Simulation summary

Ir2SiO6 [P21] | r²SCAN | volume of the unit cell (72 atoms) 783.4 Å³
HgZn₃STe₃ [R3m] | N12 | volume of the unit cell (hexagonal axes) 661.2 Å³ | number of atoms in the cell 24 | volume per atom 27.55 Å³
CaHg₂ [C2/m] | HSE (remark: doubtful) | volume of the unit cell 308.9 Å³ | number of formula units Z 4 | volume per atom 25.74 Å³
tetragonal TlSe [I4/mcm] | PBE0 | volume of the unit cell 472.2 Å³ | number of atoms in the cell 16
MnCoAs [Pmm2] | MACE-MPA-0 (machine-learned potential) | volume of the unit cell 78.75 Å³ | number of formula units Z 2
CuInBi [P6₃mc] | r²SCAN | volume of the unit cell 143.0 Å³ | number of atoms in the cell 6 | volume per atom 23.83 Å³
Ni₉Ga₂Ge [P3̄m1] | r²SCAN | volume of the unit cell 132.8 Å³ | number of formula units Z 1
CoPdPt₂Cu₁₀ [Pm] | GGA-PBEsol | volume of the unit cell (Z = 1) 171.5 Å³
barium bromoiodide [P6̄2m] | r2SCAN+rVV10 | volume of the unit cell (9 atoms) 331.6 Å³
BaAu₂SnSe₄ [I222] | r2SCAN+rVV10 | volume of the unit cell (16 atoms) 460.6 Å³ | volume per atom 28.79 Å³
MgZnO2 [Pmc21] | r²SCAN | volume of the unit cell 94.44 Å³ | number of formula units Z 2 | volume per atom 11.80 Å³
La3YO6 [Cm] | HSE | volume of the unit cell 312.7 Å³ | number of atoms in the cell 20
Pt₄IrAl₃ [P3m1] | MACE-MPA-0 (machine-learned potential) | volume of the unit cell (8 atoms) 119.4 Å³
tetragonal dichromium boride | HSE | volume of the unit cell 108.6 Å³ | number of atoms in the cell 12
TaNbSe₃ [P2₁/m] | PET-MAD-S 1.6 (machine-learned potential) | volume of the unit cell 206.9 Å³ | number of atoms in the cell 10
NiLi₇ [Fm3̄m] | MS-B86bl | volume of the unit cell 531.0 Å³ | number of formula units Z 4
InGaN₂ [R3m] | PET-OMat-S (machine-learned potential) | volume of the unit cell (hexagonal axes, 12 atoms) 166.9 Å³
RuAg2O5 [I4mm] | vdW-DF2 | volume of the unit cell (Z = 2) 267.8 Å³
Ba₂Ga₇Al [P4̄m2] | r²SCAN | volume of the unit cell 223.7 Å³ | number of formula units Z 1
LaAs2 [P21/c] | PET-MAD-S 1.6 (machine-learned potential) | volume of the unit cell (12 atoms) 306.4 Å³
Ni19O20 [P-3m1] | r2SCAN+U | volume of the unit cell (Z = 1) 370.1 Å³
Cd3Hg2Se5 [I-4m2] | Stillinger-Weber (force field) | volume of the unit cell 557.3 Å³ | number of formula units Z 2 | volume per atom 27.87 Å³
LiAgGa2Te4 [I-4] | GGA-PBEsol | volume of the unit cell 472.2 Å³ | number of formula units Z 2
Sr₄GeTe₂ [I4̄2d] | r2SCAN+rVV10 | volume of the unit cell (Z = 4) 948.9 Å³